{"formula": "PbAlIO6", "sg": "No. 149", "case": "at T = 300 K", "xc": "r²SCAN", "lattice thermal conductivity (a) [W/(m K)]": 6.5, "lattice thermal conductivity (b) [W/(m K)]": 6.5, "lattice thermal conductivity (c) [W/(m K)]": 3.1}
{"formula": "MgSnSb2", "sg": "No. 122", "case": "at T = 600 K", "xc": "r2SCAN+rVV10", "lattice thermal conductivity (a) [W/(m K)]": 3.3, "lattice thermal conductivity (b) [W/(m K)]": 3.3, "lattice thermal conductivity (c) [W/(m K)]": 3.4}
{"formula": "La5Mo2O12", "sg": "P1", "case": "at 300 K", "xc": "r2SCAN+U", "lattice thermal conductivity (a) [W/(m K)]": 3.9, "lattice thermal conductivity (b) [W/(m K)]": 4.6, "lattice thermal conductivity (c) [W/(m K)]": 4.0}
{"formula": "perovskite NdRhO3", "sg": "Pnma", "case": "at 300 K", "xc": "r²SCAN", "lattice thermal conductivity (a) [W/(m K)]": 8.3, "lattice thermal conductivity (b) [W/(m K)]": 7.2, "lattice thermal conductivity (c) [W/(m K)]": 7.4}
{"formula": "Li5TaO5", "sg": "C2/m", "case": "at 300 K", "xc": "r²SCAN", "lattice thermal conductivity [W/(m K)]": 5.1, "isotopically pure lattice thermal conductivity [W/(m K)]": 5.1, "lattice thermal conductivity in 100 nm grains [W/(m K)]": 3.8, "lattice thermal diffusivity [mm²/s]": 1.6, "isochoric heat capacity [MJ/(m³ K)]": 3.17, "heat capacity weighted anharmonic linewidth percent of frequency": 4.6}
{"formula": "PrYbS3", "sg": "Cmcm", "case": "at 300 K", "xc": "r²SCAN", "remark": "metallic, and in good metals electrons carry most of the heat; the lattice part leaves out scattering by electrons, so may be too high", "lattice thermal conductivity (a) [W/(m K)]": 4.4, "lattice thermal conductivity (b) [W/(m K)]": 2.1, "lattice thermal conductivity (c) [W/(m K)]": 2.1}
{"formula": "samarium manganite (SmMnO3)", "sg": "No. 62", "case": "at T = 300 K", "xc": "r2SCAN+U", "lattice thermal conductivity [W/(m K)]": 6.4, "isotopically pure lattice thermal conductivity [W/(m K)]": 6.5, "lattice thermal conductivity in 100 nm grains [W/(m K)]": 4.3, "lattice thermal diffusivity [mm²/s]": 2.3, "isochoric heat capacity [MJ/(m³ K)]": 2.80, "heat capacity weighted anharmonic linewidth percent of frequency": 1.8}
{"formula": "CdAlBiTe", "sg": "No. 160", "case": "at T = 600 K", "xc": "r2SCAN+rVV10", "lattice thermal conductivity (a) [W/(m K)]": 2.6, "lattice thermal conductivity (b) [W/(m K)]": 2.6, "lattice thermal conductivity (c) [W/(m K)]": 2.3}
{"formula": "BaMg2V2O8", "sg": "No. 142", "case": "at T = 600 K", "xc": "r²SCAN", "lattice thermal conductivity [W/(m K)]": 2.0, "isotopically pure lattice thermal conductivity [W/(m K)]": 2.0, "lattice thermal conductivity in 100 nm grains [W/(m K)]": 1.8, "lattice thermal diffusivity [mm²/s]": 0.65, "isochoric heat capacity [MJ/(m³ K)]": 3.01, "heat capacity weighted anharmonic linewidth percent of frequency": 4.0}
{"formula": "magnesium wolframate (MgWO4)", "sg": "No. 13", "case": "at T = 600 K", "xc": "r²SCAN", "lattice thermal conductivity [W/(m K)]": 3.3, "isotopically pure lattice thermal conductivity [W/(m K)]": 3.3, "lattice thermal conductivity in 100 nm grains [W/(m K)]": 2.8, "lattice thermal diffusivity [mm²/s]": 1.1, "isochoric heat capacity [MJ/(m³ K)]": 3.08, "heat capacity weighted anharmonic linewidth percent of frequency": 4.5}
{"formula": "Ba3Sb2S7", "sg": "C2/c", "case": "at 300 K", "xc": "r2SCAN+rVV10", "lattice thermal conductivity [W/(m K)]": 1.1, "isotopically pure lattice thermal conductivity [W/(m K)]": 1.1, "lattice thermal conductivity in 100 nm grains [W/(m K)]": 0.79, "lattice thermal diffusivity [mm²/s]": 0.82, "isochoric heat capacity [MJ/(m³ K)]": 1.34, "heat capacity weighted anharmonic linewidth percent of frequency": 2.7}
{"formula": "sederholmite (nickel monoselenide)", "case": "at T = 600 K", "xc": "r²SCAN", "lattice thermal conductivity (a) [W/(m K)]": 2.5, "lattice thermal conductivity (b) [W/(m K)]": 2.5, "lattice thermal conductivity (c) [W/(m K)]": 2.5}
{"formula": "CuAu2PS4", "sg": "No. 1", "case": "at T = 300 K", "xc": "r²SCAN", "lattice thermal conductivity [W/(m K)]": 0.68, "isotopically pure lattice thermal conductivity [W/(m K)]": 0.68, "lattice thermal conductivity in 100 nm grains [W/(m K)]": 0.52, "lattice thermal diffusivity [mm²/s]": 0.38, "isochoric heat capacity [MJ/(m³ K)]": 1.81, "heat capacity weighted anharmonic linewidth percent of frequency": 7.1}
{"formula": "AgZnGaF6", "sg": "No. 163", "case": "at T = 300 K", "xc": "r²SCAN", "lattice thermal conductivity (a) [W/(m K)]": 1.9, "lattice thermal conductivity (b) [W/(m K)]": 1.9, "lattice thermal conductivity (c) [W/(m K)]": 0.98}
{"formula": "epsilon-NiIn", "sg": "P6/mmm", "case": "at 600 K", "xc": "r²SCAN", "remark": "metallic, and in good metals electrons carry most of the heat; by r2SCAN, their part is 89 W/(m K) at 300 K; the lattice part leaves out scattering by electrons, so may be too high", "lattice thermal conductivity (a) [W/(m K)]": 2.5, "lattice thermal conductivity (b) [W/(m K)]": 2.5, "lattice thermal conductivity (c) [W/(m K)]": 3.0}
{"formula": "Ba3GaN3", "sg": "No. 176", "case": "at T = 300 K", "xc": "r²SCAN", "lattice thermal conductivity [W/(m K)]": 2.3, "isotopically pure lattice thermal conductivity [W/(m K)]": 2.3, "lattice thermal conductivity in 100 nm grains [W/(m K)]": 1.7, "lattice thermal diffusivity [mm²/s]": 1.5, "isochoric heat capacity [MJ/(m³ K)]": 1.60, "heat capacity weighted anharmonic linewidth percent of frequency": 3.2}